Calculated properties

| crystal | symmetry | case | functional | remark | result |
|---|---|---|---|---|---|
| ZnMnScS4 | Imma | (001) face, outermost layer 2 S, subsurface 2 Sc | DFT-r2SCAN | - | vacuum work function 5.7 eV |
| Lu2MgSe4 | Fd-3m | - | r2SCAN+rVV10 | - | main component Vzz of the EFG tensor at Lu 1.60 ×10²¹ V/m²; η of the EFG at Lu 0.00; size of the Lu NMR quadrupolar coupling CQ 135 MHz; highest Lu NQR frequency 28.9 MHz; main component Vzz of the EFG tensor at Mg 0.00 ×10²¹ V/m²; main component Vzz of the EFG tensor at Se 5.81 ×10²¹ V/m² |
| PbSn2GeTe4 | Pm | (11-1) surface | r2SCAN+rVV10 | perhaps lowered by a distortion | surface formation energy 0.4 J/m^2 |
| a-HfO2 with a BaCa overlayer | - | - | r2SCAN with HSE06 band edges | a learned potential made the glass; doubtful | hole Schottky barrier 4.629 eV |
| Ce3BeCrS7 | P63 | at 600 K | DFT-r2SCAN | - | 3rd-order/2nd-order force ratio in percent for thermal displacements with classical statistics 26; percentage share of four-phonon interactions in the scattering of heat-conducting phonons 8; percentage contribution of tunneling to thermal conductivity 18 |
| Ni5Ga3 deposited on O-terminated diamond(111) | - | - | DFT-r2SCAN | - | interface energy E_int -2.49 J/m^2 |
| YMoC2 | P63/mmc | - | DFT-HSE06 | - | volume 12 Å^3/atom |
| AgSnGeO5 | C2/c | - | DFT-r2SCAN | - | antiferromagnetic-to-paramagnetic transition temperature 23 K; mean-field transition temperature TMF 34 K; θCW -24 K; magnon band width 20 meV; speed of the fastest magnons 13 km/s; min. magnon speed 3.6 km/s |
| Ca2VO3(AsO4) | Cm | hole carriers | HSE06+SOC | - | Seebeck coefficient at 300 K and a carrier concentration of 1e+18 cm⁻³ 676 uV/K; Seebeck coefficient at 300 K and a carrier concentration of 1e+19 cm⁻³ 478 uV/K; Seebeck coefficient at 300 K and a carrier concentration of 1e+20 cm⁻³ 286 uV/K; Seebeck coefficient at 300 K and a carrier concentration of 1e+21 cm⁻³ 131 uV/K |
| BaRhV2O8 | P-3 | - | DFT-r2SCAN | - | main component Vzz of the EFG tensor at Ba -4.64 ×10²¹ V/m²; η of the EFG at Ba 0.00; size of the Ba NMR quadrupolar coupling CQ 26.5 MHz; highest Ba NQR frequency 13.2 MHz; main component Vzz of the EFG tensor at Rh 19.6 ×10²¹ V/m²; η of the EFG at Rh 0.00 |
| C9H17NO6 | P21 | - | r2SCAN+rVV10 and r2SCAN | - | valence-band Fröhlich constant 8.68; effective LO phonon energy ħω_LO 55 meV |
| LiFeSiO4 | Pc | - | r2SCAN+U | - | main component Vzz of the EFG tensor at Li -0.138 ×10²¹ V/m²; η of the EFG at Li 0.51; size of the Li NMR quadrupolar coupling CQ 0.134 MHz; highest Li NQR frequency 0.070 MHz; main component Vzz of the EFG tensor at Fe 4.42 ×10²¹ V/m²; η of the EFG at Fe 0.95 |
| Ti2PdSi2 | P4/mbm | - | DFT-r2SCAN | - | size of the Pd NMR quadrupolar coupling CQ 72.5 MHz; highest Pd NQR frequency 21.7 MHz; main component Vzz of the EFG tensor at Si -1.92 ×10²¹ V/m²; η of the EFG at Si 0.54 |
| BiCd3GaO6 | R3m | - | DFT-r2SCAN | - | me* (DOS) 0.35 m0; effective density of states in the conduction band at 300 K 5.3e+18 per cm³; energy separation between the two lowest conduction bands 0.85 eV; hole effective mass mh* 2.1 m0; density of states effective mass of holes 4.1 m0; VB effective density of states at 300 K 2.1e+20 per cm³ |
| NbPt | P4/mmm | - | DFT-r2SCAN | - | ΔEf -0.7 eV atom⁻¹ |
| PbZr3O4F6 | Fm-3m | - | DFT-r2SCAN | - | calculated Kane parameter Ep for the transition across the lowest direct bandgap 0.00 eV |
| Hg2BrF3 | C2/m | - | r2SCAN+rVV10 | - | CBM effective mass 0.32 m0 |
| Nb4CuSn | I422 | on the lattice of Nb4CuGa | DFT-HSE06 | - | calculated band gap 0.0 eV |
| RhIr5 | P4/mmm | - | DFT-r2SCAN | - | imaginary part of the dielectric constant due to interband transitions at 3 eV 17; imaginary part of the dielectric constant due to interband transitions at 5 eV 5.5 |
| BaZnO2 (barium zincate) | P3121 | N_O center | DFT-HSE06 | further charges may be stable | charge-state transition level (2+/3+) referenced to the VBM 0.88 eV; charge-state transition level (2+/3+) under the CBM 3.06 eV; charge-state transition level (0/2+) referenced to the VBM 0.90 eV; charge-state transition level (0/2+) under the CBM 3.04 eV; charge-state transition level (-/0) referenced to the VBM 2.15 eV; charge-state transition level (-/0) under the CBM 1.79 eV |
| a-Al2O3 with a crystalline AlRe overlayer | - | - | r2SCAN with HSE06 band edges | a learned potential made the glass; doubtful | hole Schottky barrier 4.213 eV |
| LuTiSi | P4/nmm | - | DFT-r2SCAN | - | ΔEf -0.7 eV atom⁻¹ |
| Au3Cu5 | Cmmm | +2.4% isotropic strain within the (001) plane | DFT-PBEsol | - | lowest optical-branch frequency at the BZ center (negative for an imaginary mode) 68.87 1/cm |
| Zn2V4O9 | P-1 | - | r2SCAN+U | - | effective mass of holes in the b direction 0.85 m0; mh at 3° to the (100) plane normal 18 m0 |